{"formula": "chalcopyrite MgGeAs2(100) grown on tetragonal AlGaAs2(001) [zincblende (100)], lattice match 3", "xc": "r2SCAN+rVV10", "remark": "not checked against measurements", "valence offset (film less substrate) [eV]": -0.06, "conduction offset (film less substrate) [eV]": -0.21}
{"formula": "SrAu2Ga2", "sg": "I4/mmm", "xc": "r2SCAN meta-GGA", "mean Bader basin volume (Sr) [Å³]": 19.0, "mean Bader basin volume (Au) [Å³]": 26.0, "mean Bader basin volume (Ga) [Å³]": 18.3}
{"formula": "Rb2Al2O(AsO4)2", "sg": "P-1", "xc": "r2SCAN meta-GGA", "nearest neighbours (As–O) [Å]": 1.64, "nearest neighbours (Al–O) [Å]": 1.69, "nearest neighbours (Rb–O) [Å]": 2.84}
{"formula": "Pd6Zn2Bi", "sg": "C2/m", "xc": "r2SCAN meta-GGA", "energy of formation [eV per atom]": -0.32}
{"formula": "Al0.875In0.125As/AlAs interface, (001) orientation, at the in-plane lattice constant of AlAs", "xc": "HSE06+SOC", "electron barrier from the first layer into the second [eV]": -0.036, "hole barrier from the first layer into the second [eV]": 0.139, "theoretical first layer's gap [eV]": 1.890, "theoretical second layer's gap [eV]": 1.992}
{"formula": "Y2ZrGeSe6", "sg": "P-1", "xc": "HSE06+D3", "net moment [μB per atom]": 0.00}
{"formula": "BiSb3Se6", "sg": "P21/m", "case": "Te on Sb's site, site 2e at 0.35 0.25 0.93", "xc": "r2SCAN+rVV10 with HSE06 band edges", "transition level above valence band (+1/-1) [eV]": 0.58, "transition level below conduction band (+1/-1) [eV]": 0.25}
{"formula": "fluorite-type NiSi2(110) on an orthorhombic Ta3N5(001) substrate", "xc": "r2SCAN+rVV10", "remark": "this method failed a lab check: work of separation", "work of separation [J/m²]": 1.63}
{"formula": "Ti3Ru2Tl3", "sg": "P-62m", "xc": "r2SCAN meta-GGA", "density of states within about 0.2 eV of the Fermi level [states/eV per atom]": 0.735}
{"formula": "(100)-oriented SrCrNiP2 surface", "sg": "I-4m2", "case": "15.2 Å thick", "xc": "r2SCAN meta-GGA", "remark": "doubtful", "work function [eV]": 3.98}
{"formula": "BaCr(AsO4)2", "sg": "C2/m", "case": "at T = 300 K", "xc": "r2SCAN+U", "frequency below which heat is carried (50%) [cm-1]": 85, "frequency below which heat is carried (90%) [cm-1]": 345}
{"formula": "Rb3Sc3USe8", "sg": "R-3m", "xc": "HSE06 hybrid DFT", "theoretical band gap [eV]": 2.09}
{"formula": "CaSbS3", "sg": "Pnma", "xc": "r2SCAN meta-GGA", "volume [Å³ per atom]": 22.0}
{"formula": "CaAlNO", "sg": "Pca2_1", "xc": "DFT (PBEsol)", "volume [Å³ per atom]": 13.1}
{"formula": "Sc5Ir2In4", "sg": "Pbam", "xc": "r2SCAN meta-GGA", "states at Fermi level with spin-orbit coupling [per eV per atom]": 0.44}
{"formula": "LaCu2ScO2Se2", "sg": "P4mm", "xc": "r2SCAN meta-GGA", "density [g/cm³]": 6.30}
{"formula": "Ag4SiGeSe6", "sg": "Cm", "xc": "MACE-MPA-0 (machine-learned potential)", "volume [Å³ per atom]": 26.2}
{"formula": "CoAu2(CN)8·8H2O", "sg": "P-1", "xc": "r2SCAN+rVV10", "elastic constant (C44) [GPa]": 12.9, "elastic constant (C55) [GPa]": 10.2, "elastic constant (C66) [GPa]": 6.2, "elastic constant (C14) [GPa]": 1.6, "elastic constant (C15) [GPa]": 3.4, "elastic constant (C16) [GPa]": 0.0}
{"formula": "InSbO4", "sg": "P21/c", "case": "Cl on O's site, site 4e at 0.17 0.17 0.37", "xc": "HSE06 hybrid DFT", "transition level above valence band (+1/0) [eV]": 2.71, "transition level below conduction band (+1/0) [eV]": 0.02}
{"formula": "AuPO2", "sg": "Pm", "xc": "r2SCAN+rVV10", "theoretical smallest direct gap [eV]": 1.412}
{"formula": "Ti6W5Al", "sg": "Immm", "xc": "SevenNet-l3i5 (machine-learned potential)", "lowest optical phonon at the zone centre (negative if imaginary) [cm⁻¹]": 64.58}
{"formula": "In2AlAs2Sb", "sg": "P-3m1", "xc": "MACE-MPA-0 (machine-learned potential)", "volume [Å³ per atom]": 23.5}
{"formula": "Mg2PdCu3", "sg": "R-3m", "xc": "vdW-DF2", "remark": "doubtful: it includes the strain energy of another functional's geometry", "energy of formation [eV per atom]": -0.27}
{"formula": "Ge5OSe4", "sg": "P-3", "xc": "r2SCAN+rVV10", "density [g/cm³]": 5.24, "energy above competing phases [meV/atom]": 47, "cohesive energy [eV/atom]": 3.83}
{"formula": "TaRu5", "sg": "Cmmm", "xc": "r2SCAN meta-GGA", "colour CIELAB (L*)": 85, "colour CIELAB (a*)": 1, "colour CIELAB (b*)": -1, "colour CIELAB (C*)": 2}
{"formula": "kyawthuite (bismuth antimonate)", "sg": "C2/c", "case": "Sb_Bi defect", "xc": "r2SCAN with HSE06 band edges", "unpaired electrons (charge +1)": 1, "unpaired electrons (charge 0)": 0.00}
{"formula": "Sr5Ta4O15", "sg": "P-3m1", "xc": "r2SCAN meta-GGA", "mean Bader charge (Sr) [e]": 1.65, "mean Bader charge (Ta) [e]": 2.96, "mean Bader charge (O) [e]": -1.34}
{"formula": "SnReS4", "sg": "R3m", "xc": "MACE-MPA-0 (machine-learned potential)", "remark": "doubtful: it includes the strain energy of another functional's geometry", "energy of formation [eV per atom]": -0.14}
{"formula": "scandium carbonate", "sg": "I2_13", "xc": "r2SCAN shifted to the HSE06 gap", "onset of direct absorption at 10 per μm [eV]": 6.61, "direct absorption at 589 nm [per μm]": 0.00, "efficiency of an ideal solar cell 0.5 μm thick by direct absorption [%]": 0.0}
{"formula": "Cu3Nb2O8", "sg": "P-1", "xc": "r2SCAN meta-GGA", "distance to the next valence band of its spin [eV]": 0.07}
{"formula": "(11-20)-oriented BaThFe6Ir2Sb24 surface", "sg": "R-3", "case": "NSP calculation", "xc": "r2SCAN meta-GGA", "surface energy [J/m²]": 1.08}
{"formula": "Pd5Ga2Ge", "sg": "Pbam", "xc": "r2SCAN meta-GGA", "energy of formation [eV per atom]": -0.56}